When monoclinic ordered Zr₀.₅Ti₀.₅S₂ in P2₁/m is calculated with SevenNet-l3i5 (machine-learned potential), the unit-cell volume (12 atoms) is 232.9 Å³.
We ran PET-MAD-S 1.6 (machine-learned potential) on rhombohedral Cs₂Na₂HgSb₂ in R-3m and found that its volume of the unit cell (hexagonal axes, 21 atoms) is 950.7 Å³.
When rhodonite (MnSiO₃) in P-1 is calculated with r2SCAN+U, the volume of the unit cell (Z = 10) is 582.5 Å³.
We ran MACE-MPA-0 (machine-learned potential) on tetragonal Co₂ZrSi₂ in I4/mmm and found that its volume of the conventional unit cell is 135.8 Å³ and its number of formula units Z is 2.
We ran r2SCAN+D3(BJ)-ATM on monoclinic C₁₀H₈N₂S₂ in P2₁/c and found that its conventional cell volume is 470.3 Å³ and its number of atoms in the cell is 44.
We ran MS2 on Heusler Pd₂HfGa and found that its unit cell volume is 254.6 Å³ and its number of formula units Z is 4.
When rhombohedral GaBAs₂ in R3m is calculated with AM05, the volume of the conventional unit cell (hexagonal axes, Z = 3) is 216.0 Å³ and the volume per atom is 18.00 Å³.
When rhombohedral Li₂FeTi₃O₈ in R3m is calculated with r2SCAN meta-GGA, the unit cell volume (hexagonal axes) is 436.8 Å³ and the number of formula units Z is 3.
When trigonal MnBPO₅ in P3₁21 is calculated with PBE+U, the cell volume (24 atoms) is 246.0 Å³.
When orthorhombic Rb₂Pt₃S₄ in Fmmm is calculated with DFT (PBEsol), the cell volume is 888.3 Å³ and the number of atoms in the cell is 36.
We ran DFT (PBEsol) on RuCu3Al4 in Cmmm and found that its cell volume (Z = 2) is 206.9 Å³.
We ran r2SCAN meta-GGA on hexagonal Ni₃In in P6₃/mmc and found that its unit cell volume (8 atoms) is 101.3 Å³.